First-principles data

HgWI6 (P-1), non-spin-polarized
functional: r2SCAN+rVV10
density: 6.01 g/cm³
cohesive energy: 2.41 eV/atom